Simulation summary

Mn1 O6 Ra2 Re1 (P-6m2, #187) was studied in DFT (r2SCAN), where its net magnetic moment equals 0.00 μB per formula unit.
Within revTPSS, Co2 Fe1 Ga2 Ge1 (Cmmm, #65) (remark: the magnetic order is undecided) is found to have a net magnetic moment of 2.92 μB per formula unit.
Ba2Ir2S5 (P1) was studied in DFT (r2SCAN), where its net magnetic moment equals 0.00 μB per formula unit.
Within r2SCAN+U, Ni1 O6 Sc2 Sn1 (R3, #146) is found to have a net magnetic moment of 0.00 μB per formula unit.
ZrIBr (P21/m) was studied in r2SCAN+rVV10, where its net magnetic moment equals 0.00 μB per formula unit.
Within PBEsol+SOC, B1 uranium antimonide (remark: another spin order may be lower) is found to have a net magnetic moment of 2.15 μB per formula unit.
Th2Ir5B4 (Fmmm) was studied in DFT (r2SCAN), where its net magnetic moment equals 0.00 μB per formula unit.
Sb1 Te1 Th2 (R-3m, #166) was studied in DFT-PBEsol, where its net magnetic moment equals 0.00 μB per formula unit.
Within rev-vdW-DF2, I2 La2 S1 (R-3m, #166) is found to have a net magnetic moment of 0.00 μB per formula unit.
Ag1 Cd1 Mg1 Se4 Tl1 (P-42c, #112) was studied in DFT (r2SCAN), where its net magnetic moment equals 0.00 μB per formula unit.
Within DFT (r2SCAN), Ag1 Ga2 Sr8 (Cm, #8) is found to have a net magnetic moment of 0.9 μB per formula unit.
Within DFT (r2SCAN), rhenium dinitride (ReN<sub>2</sub>) (P2<sub>1</sub>/c, #14) is found to have a net magnetic moment of 0.00 μB per formula unit.
Within hybrid DFT (HSE06), EuTiO3 (Pm-3m) (remark: in its own antiferromagnetic order) is found to have a net magnetic moment of 0.00 μB per formula unit.
Cu1 Fe1 Ni1 (P3m1, #156) was studied in DFT (r2SCAN) (remark: another spin order may be lower), where its net magnetic moment equals 3.41 μB per formula unit.
Within hybrid DFT (HSE06), Al11 Bi1 O24 Se2 Sr8 (P-4, #81) is found to have a net magnetic moment of 0.00 μB per formula unit.
Within DFT-PBE, BeB2C2 (P-4m2) is found to have a net magnetic moment of 0.00 μB per formula unit.